formula, space group, theory, remark, total magnetic moment per formula unit [μB]
α-titanium aluminum carbide 312, -, r²SCAN, -, 0.00
Pr3Ni6Si2, Im-3m, r²SCAN, 4f moments left out, 0.00
Li5P, P6/mmm, r²SCAN, -, 0.00
LiNi2N, P4/mmm, r²SCAN, the magnetic order is undecided, 1.31
alumina trihydrate, P31m, r²SCAN+rVV10, -, 0.00
RaEuSi4N7, P63mc, r²SCAN, -, 6.00
RbCuSe, P4/nmm, r²SCAN, -, 0.00
La3As4, P2/c, r²SCAN+rVV10, -, 0.00
LiCo2Ni2, P-3m1, r²SCAN, the magnetic order is undecided, 4.7
Ba3Fe2Ta6O21, C2/c, r²SCAN+U, -, 0.00
NpOs2Si2, I4/mmm, WC, -, 3.26
MgZn2SnPN5, P21, r²SCAN+rVV10, -, 0.00